DFT results

compound, space group, system, theory, remark, result
Al4Pt3PdSr2, "P-4m2, tetragonal", -, DFT (r2SCAN), -, quadrupole coupling size (Pd) 185 MHz; highest NQR line (Pd) 55.4 MHz
Mn2PbCl6, "P-31m, trigonal", "+2% uniaxial strain along [0001], other dimensions held", hybrid DFT (HSE06), -, calculated band gap 4.12 eV
Al4Pt3Co, "R3, rhombohedral", -, DFT-PBEsol, -, lowest optical phonon at the zone centre (negative if imaginary) 97.82 cm⁻¹
La2Ni4P3, I-4m2, -, DFT (r2SCAN), -, plasma frequency 2.41 eV; rms Fermi velocity 3.46 ×10⁵ m/s; resistivity times mean free path 33.0 ×10⁻¹⁶ Ω m²; lowest plasma frequency 1.41 eV; highest plasma frequency 2.78 eV; resistivity times mean free path along best axis 24.7 ×10⁻¹⁶ Ω m²
Dy3TaO7, C2221, -, DFT (r2SCAN), -, field gradient Vzz (Ta) 29.6 ×10²¹ V/m²; field gradient's asymmetry (Ta) 0.04; quadrupole coupling size (Ta) 2270 MHz; highest NQR line (Ta) 486 MHz
TaN(100)/BiOBr monolayer contact, -, -, r2SCAN+rVV10, -, spacing 2.839 Å; work function of the contact 3.054 eV; change of vacuum level on adding the sheet 1.040 eV
Al2Cu2PtPdZr2, "P-4m2, tetragonal", -, DFT (r2SCAN), -, plasma frequency 3.30 eV; rms Fermi velocity 4.22 ×10⁵ m/s; resistivity times mean free path 20.3 ×10⁻¹⁶ Ω m²; lowest plasma frequency 3.24 eV; highest plasma frequency 3.33 eV; resistivity times mean free path along best axis 19.7 ×10⁻¹⁶ Ω m²
brannerite-type cadmium metavanadate, "C2/m, monoclinic", "interstitial cadmium (Cd_i), in the growth that favours it most", r2SCAN with HSE06 band edges, further charges may be stable, formation energy with Fermi level in mid gap 1.68 eV
Sc3YO6, "Ia-3, cubic", missing scandium atom (v_Sc), r2SCAN with HSE06 band edges, -, zero phonon line (electron capture at charge -2) 3.66 eV; relaxation energy (electron capture at charge -2) 1.19 eV; mean phonon energy (electron capture at charge -2) 55 meV; lower bound on the Huang Rhys factor (electron capture at charge -2) 21.4; classical barrier to nonradiative capture (electron capture at charge -2) 1.28 eV; emission peak if radiative (electron capture at charge -2) 2.47 eV
BaPd2Bi2, P4/nmm, -, r2SCAN+rVV10, -, resistivity times mean free path along worst axis 71.4 ×10⁻¹⁶ Ω m²
TcCa2O4, "I4/mmm, tetragonal", -, PBEsol+DMFT, -, largest lasting moment of a d shell in the paramagnet 1.152 μB; largest instantaneous moment of a d shell 2.030 μB; mass enhancement of the quasiparticles 2.549
IrRh2Sr, "R-3m, rhombohedral", -, DFT (r2SCAN), -, volume 18.5 Å³ per atom